L10 CuAu (P4/mmm, tetragonal)
functional: r2SCAN
cell volume V (Z = 1): 29.06 Å³

cubic Ni₃Si (Fm-3m, cubic)
functional: HISS
conventional cell volume: 164.7 Å³
number of atoms in the cell: 16

cubic PrIrSi (P2₁3, cubic)
functional: PBE
unit cell volume: 260.4 Å³
number of formula units Z: 4

monoclinic Cu₂TiTe₃ (P2₁/m, monoclinic)
functional: rVV10
cell volume: 298.7 Å³
number of formula units Z: 2
volume per atom: 24.89 Å³

rhombohedral CaMgPH (R-3m, rhombohedral)
functional: MACE-MPA-0+D3(BJ) (machine-learned potential)
unit cell volume (hexagonal axes, Z = 6): 425.2 Å³

monoclinic TaNbGe₂As₆ (C2/m, monoclinic)
functional: r²SCAN+rVV10
cell volume: 3216 Å³
number of formula units Z: 16

orthorhombic CaOs₄Si₂ (Cmmm, orthorhombic)
functional: r2SCAN
unit cell volume: 222.3 Å³
number of formula units Z: 2

monoclinic Cs₂Ge₃Te₅ (C2/m, monoclinic)
functional: PET-OMat-S+D3(BJ) (machine-learned potential)
unit cell volume: 749.7 Å³
number of atoms in the cell: 20
volume per atom: 37.48 Å³